Calculated properties

Ag5Zn4In [P4/mmm] by r2SCAN → crystallographic density Dx 9.26 g/cm³, energy above the convex hull of competing phases 31 meV/atom, cohesive energy (E_coh) 2.29 eV per atom, DOS at EF 0.23 per eV per atom
L12 TaRh3 [Pm-3m] by revTPSS → crystallographic density Dx 14.27 g/cm³, DOS at EF 0.47 per eV per atom
cubic Hf-Au-Al compound HfAuAl [F-43m, no. 216] by r2SCAN → crystallographic density Dx 10.95 g/cm³, energy above the convex hull of competing phases 26 meV/atom, cohesive energy (E_coh) 5.06 eV per atom
monoclinic thallium chromium telluride (Tl2Cr3Te6) [C2/m, no. 12] by r²SCAN+rVV10 → crystallographic density Dx 6.81 g/cm³, energy above the convex hull of competing phases 9 meV/atom, cohesive energy (E_coh) 3.20 eV per atom, DOS at EF 0.28 per eV per atom
orthorhombic hafnium palladium phosphide (Hf3Pd4P3) [Pnma, no. 62] by r2SCAN → crystallographic density Dx 11.28 g/cm³, energy above the convex hull of competing phases 26 meV/atom, cohesive energy (E_coh) 5.59 eV per atom, DOS at EF 0.43 per eV per atom
orthorhombic scandium sulfide (Sc3S4) [Cmmm, no. 65] by r2SCAN → crystallographic density Dx 3.13 g/cm³, energy above the convex hull of competing phases 6 meV/atom, cohesive energy (E_coh) 5.61 eV per atom, DOS at EF 0.26 per eV per atom
rhombohedral yttrium manganese germanide (Y2Mn3Ge) [R-3m, no. 166] by r2SCAN → crystallographic density Dx 5.84 g/cm³, energy above the convex hull of competing phases 141 meV/atom, cohesive energy (E_coh) 3.94 eV per atom, DOS at EF 0.55 per eV per atom
monoclinic K3SrNb2Mo2O12 [C2/c, no. 15] by r2SCAN → crystallographic density Dx 5.13 g/cm³, energy above the convex hull of competing phases 7 meV/atom, cohesive energy (E_coh) 5.75 eV per atom, DOS at EF 0.05 per eV per atom